Calculated properties

We ran a learned potential, harmonic, at constant volume, without any electrons' part, on a structure that the potential relaxed and DFT didn't on InGeO3 in P-31m and found that its lattice specific heat C_v at 298 K (harmonic phonons, ML potential) is 90.0 J/(mol K).

When CuGe₂As₃ in Cc is calculated with a learned potential, harmonic, at constant volume, without any electrons' part, on a structure that the potential relaxed and DFT didn't, the lattice specific heat C_v at 298 K (harmonic phonons, ML potential) is 139.2 J/(mol K).

When RuAu₃P₃ in P1̄ is calculated with PET-MAD, harmonic, at constant volume, on a structure that the potential relaxed and DFT didn't, the lattice specific heat C_v at 298 K (harmonic phonons, ML potential) is 158.9 J/(mol K).

When Hf₇Si in Fmmm is calculated with PET-MAD, harmonic, at constant volume, on a structure that the potential relaxed and DFT didn't, the lattice specific heat C_v at 298 K (harmonic phonons, ML potential) is 190.4 J/(mol K).

We ran a learned potential, harmonic, at constant volume, without any electrons' part, on a structure that the potential relaxed and DFT didn't on tetracalcium trialuminate (Ca4Al6O13) in I4̄3m and found that its lattice specific heat C_v at 298 K (harmonic phonons, ML potential) is 396 J/(mol K).

We ran a learned potential, harmonic, at constant volume, without any electrons' part, on a structure that the potential relaxed and DFT didn't on Nb₅TcNi₂B₆ in Cm (element: Tc) and found that its lattice specific heat C_v at 298 K (harmonic phonons, ML potential) is 267 J/(mol K).

When Ta₃WOsB₂ in Amm2 is calculated with a learned potential, harmonic, at constant volume, on a structure that the potential relaxed and DFT didn't, the lattice specific heat C_v at 298 K (harmonic phonons, ML potential) is 145.6 J/(mol K).

When SrAlSbO₄ in P1̄ is calculated with PET-MAD, harmonic, at constant volume, on a structure that the potential relaxed and DFT didn't, the lattice specific heat C_v at 298 K (harmonic phonons, ML potential) is 133.0 J/(mol K).